First-principles data

## MnMoAs2 [#31], ++−− spin pattern
r2SCAN meta-GGA results
remark: doubtful
relative total energy (ferromagnetic start = 0): 225.6 meV per Mn atom